First-principles data

## CaCd2 [P6/mmm]
MACE-MPA-0 (machine-learned potential) results
unit cell volume (3 atoms): 80.32 Å³

## Al [Fm-3m]
DFT-PBE results
volume of the unit cell (4 atoms): 65.74 Å³
volume per atom: 16.43 Å³

## HgCdSeTe [R3m, No. 160]
DFT-PBEsol results
unit cell volume (hexagonal axes): 378.7 Å³
number of formula units Z: 3
volume per atom: 31.56 Å³

## MoNTe [P4/nmm]
r2SCAN+rVV10 results
volume of the unit cell: 107.0 Å³
number of atoms in the cell: 6

## Cu₂ZnGeSeSTe₂ [Cm, No. 8]
DFT-PBEsol results
unit cell volume (16 atoms): 368.4 Å³
volume per atom: 23.02 Å³

## CaSn₂Sb₂ [R3̄m, No. 166]
r2SCAN+rVV10 results
volume of the unit cell (hexagonal axes, 15 atoms): 455.9 Å³

## KBaNbTcO₆ [F4̄3m, No. 216]
DFT-r2SCAN results
unit cell volume: 517.6 Å³
number of atoms in the cell: 40
volume per atom: 12.94 Å³

## V₄InC₂Sb [P6̄m2, No. 187]
SevenNet-0 (machine-learned potential) results
volume of the unit cell (Z = 1): 108.0 Å³

## AgCrO₄ [P2₁/c, No. 14]
DFT-r2SCAN results
volume of the conventional unit cell: 341.5 Å³
number of formula units Z: 4

## Pd3Se2 [R32]
DFT-r2SCAN results
volume of the conventional unit cell (hexagonal axes, Z = 3): 285.5 Å³
volume per atom: 19.03 Å³

## ZnLa₂N₂ [I4/mmm, No. 139]
DFT-PBEsol results
unit cell volume (Z = 2): 175.0 Å³
volume per atom: 17.50 Å³

## hcp magnesium
r2SCAN+D3 results
unit-cell volume (2 atoms): 44.02 Å³

## L12 trinickel aluminide
DFT-r2SCAN results
conventional cell volume (Z = 1): 43.84 Å³
volume per atom: 10.96 Å³

## calcium magnesium silicide [Pnma, No. 62]
DFT-r2SCAN results
cell volume V (12 atoms): 272.5 Å³

## C₁₆H₂₀CuMo₆N₆O₂₂ [P1̄, No. 2]
r2SCAN+rVV10 results
unit-cell volume (71 atoms): 728.5 Å³
volume per atom: 10.26 Å³

## Pd₃Pt₃GeSb₂ [P6̄2m, No. 189]
DFT-r2SCAN results
unit cell volume (9 atoms): 153.7 Å³

## SrAgPt₂Sn [I4̄m2, No. 119]
SCAN results
volume of the unit cell (10 atoms): 216.4 Å³

## SrBi₄Ta₂O₁₁Te [Pmc2₁, No. 26]
revTPSS results
unit cell volume: 586.3 Å³
number of formula units Z: 2

## HfSiC₂ [P3m1, No. 156]
optB88-vdW results
volume of the conventional unit cell (4 atoms): 52.89 Å³

## Al₂NP [P3m1, No. 156]
DFT (LDA) results
unit cell volume (4 atoms): 58.84 Å³

## BiScO₄ [P2/c, No. 13]
DFT-r2SCAN results
unit cell volume: 151.4 Å³
number of formula units Z: 2

## Be2Pb2SSe3 [P3m1]
DFT-r2SCAN results
volume of the conventional unit cell: 200.4 Å³
number of formula units Z: 1

## Ag4Zn2Ga [Cmmm]
PET-OMat-S (machine-learned potential) results
unit cell volume: 247.7 Å³
number of atoms in the cell: 14

## Ca₄AuSb₃ [C2/m, No. 12]
DFT-r2SCAN results
cell volume (32 atoms): 981.8 Å³